DFT results

According to HSE12s, hexagonal RuTaGe (P-6m2, No. 187) has a conventional cell volume of 45.11 Å³, a number of atoms in the cell of 3 and a volume per atom of 15.04 Å³.
According to DFT-r2SCAN, PbSn(AsO4)2 (C2/m) has a unit cell volume of 347.3 Å³, a number of formula units Z of 2 and a volume per atom of 14.47 Å³.
According to DFT-r2SCAN, hexagonal Y2O3 (P-3m1, No. 164) has a cell volume V of 67.66 Å³ and a number of formula units Z of 1.
According to DFT-r2SCAN, rock-salt BiSe has a unit cell volume of 229.9 Å³ and a number of formula units Z of 4.
At the DFT-r2SCAN level, orthorhombic Al7Zn5La (Imm2, No. 44) shows a unit cell volume (Z = 2) of 437.8 Å³.
According to DFT-r2SCAN, CsAuHgS2 (Cmme) has a unit cell volume of 591.2 Å³ and a number of formula units Z of 4.
At the rVV10 level, monoclinic VTeSe4 (C2/m, No. 12) shows a unit cell volume (Z = 2) of 304.9 Å³.
According to DFT-PBEsol, CsRhSeS (R3m) has a cell volume V (hexagonal axes) of 276.5 Å³, a number of formula units Z of 3 and a volume per atom of 23.04 Å³.
According to DFT-PBE, monoclinic AgP2BiSe6 (P2_1, No. 4) has a unit cell volume (Z = 2) of 588.4 Å³.
At the HISS level, hexagonal Au3Nb4 (P6/mmm, No. 191) shows a unit cell volume of 123.6 Å³ and a number of atoms in the cell of 7.
According to DFT-r2SCAN, orthorhombic Ni2CoSc2Si (Amm2, No. 38) has a conventional cell volume (Z = 4) of 326.9 Å³ and a volume per atom of 13.62 Å³.
According to DFT-PBEsol, orthorhombic Pd4Zr3Ge4 (Immm, No. 71) has a cell volume (22 atoms) of 367.0 Å³.
At the DFT-PBE level, zinc-blende SnC (F-43m, No. 216) shows a conventional cell volume of 131.9 Å³ and a number of atoms in the cell of 8.
At the r2SCAN+rVV10 level, monoclinic TiCuAgTe3 (C2/m, No. 12) shows a cell volume of 589.2 Å³ and a number of atoms in the cell of 24.
According to DFT-PBE, cubic Y3LaSe4 (Pm-3m, No. 221) has a conventional cell volume (Z = 1) of 201.3 Å³.
At the DFT-r2SCAN level, orthorhombic PbTaS2 (Cmcm, No. 63) shows a cell volume (Z = 4) of 350.4 Å³.
At the DFT-r2SCAN level, Hf2N2S (P-3m1) shows a conventional cell volume of 70.60 Å³ and a number of formula units Z of 1.
According to DFT-PBE, rhombohedral Zn4CdO5 (R3m, No. 160) has a unit cell volume (hexagonal axes) of 398.0 Å³ and a number of formula units Z of 3.
According to r2SCAN+rVV10, Cu5Au (Cmmm) has a conventional cell volume of 148.1 Å³ and a number of atoms in the cell of 12.
According to DFT-r2SCAN, Ti6NbVCN7 (R3m) has a cell volume V (hexagonal axes) of 461.8 Å³, a number of formula units Z of 3 and a volume per atom of 9.620 Å³.
According to vdW-DF2, tetragonal In2CdGeN4 (I-42m, No. 121) has a volume of the conventional unit cell (Z = 2) of 252.7 Å³.
At the non-SCC DFTB (tight binding) level, hexagonal SiC (P-6m2, No. 187) shows a unit-cell volume (2 atoms) of 23.25 Å³.
At the DFT-PBEsol level, monoclinic ZrSi2O6 (C2/m, No. 12) shows a unit-cell volume of 175.8 Å³, a number of atoms in the cell of 18 and a volume per atom of 9.769 Å³.
At the DFT-r2SCAN level, orthorhombic Cs2TeS2 (Cmc2_1, No. 36) shows a unit-cell volume of 746.0 Å³ and a number of atoms in the cell of 20.
At the MACE-MPA-0 (machine-learned potential) level, monoclinic Mg3Hg2STe4 (Cm, No. 8) shows a volume of the unit cell (20 atoms) of 674.1 Å³ and a volume per atom of 33.70 Å³.
According to DFT-PBEsol, hexagonal Nb2TaZrN4 (P-6m2, No. 187) has a unit cell volume of 85.69 Å³ and a number of formula units Z of 1.
According to SevenNet-l3i5+D3(BJ) (machine-learned potential), trigonal CuAcSeO6 (P312, No. 149) has a cell volume V of 114.6 Å³, a number of atoms in the cell of 9 and a volume per atom of 12.73 Å³.
At the DFT-r2SCAN level, monoclinic HAlTeO5 (C2/c, No. 15) shows a conventional cell volume (32 atoms) of 368.3 Å³.
According to DFT-PBE, trigonal Zn3CdS2Se2 (P3m1, No. 156) has a cell volume V of 185.8 Å³, a number of formula units Z of 1 and a volume per atom of 23.23 Å³.
According to DFT-r2SCAN, triclinic In4Cs4As3P (P1, No. 1) has a volume of the unit cell (12 atoms) of 424.1 Å³.
At the DFT (LDA) level, orthorhombic TaSi (Cmmm, No. 65) shows a cell volume V of 60.31 Å³ and a number of formula units Z of 2.
According to DFT-PBEsol, trigonal BiInAu (P3m1, No. 156) has a cell volume of 232.0 Å³ and a number of formula units Z of 3.